Calculated properties

| crystal | space group | case | functional | lowest optical phonon at the zone centre (negative if imaginary) [cm⁻¹] |
|---|---|---|---|---|
| Cs4Sn3PbSb4 | P3m1 | -2.4% (10-10) biaxial strain, out-of-plane dimension fixed | GGA-PBEsol | 28.23 |
| Ca2Zn2O2SeTe | P3m1 | - | GGA-PBEsol | 47.19 |